Calculated properties

HSE06 + spin-orbit coupling predicts that p-type transport in InBiTe2 (R3m) has a maximum power factor divided by relaxation time at 300 K of 12 ×10¹⁰ W/(m K² s), a maximum power factor divided by relaxation time at 600 K of 42 ×10¹⁰ W/(m K² s) and a maximum power factor divided by relaxation time at 900 K of 77 ×10¹⁰ W/(m K² s).
r2SCAN+U + spin-orbit coupling predicts that p-type transport in Sc2Ni2O7 (Fd-3m) (remark: The undoped crystal's own electrons and holes change the coefficient by 10 μV/K or more up to 10¹⁹ per cm³ at 900 K, and the second set's often at heavier doping and lower temperature too. Those values hang on the gap, and on giving electrons and holes the same relaxation time. HSE06 gives these bands a gap of 1.99 eV) has a maximum power factor divided by relaxation time at 300 K of 24 ×10¹⁰ W/(m K² s), a maximum power factor divided by relaxation time at 600 K of 42 ×10¹⁰ W/(m K² s) and a maximum power factor divided by relaxation time at 900 K of 44 ×10¹⁰ W/(m K² s).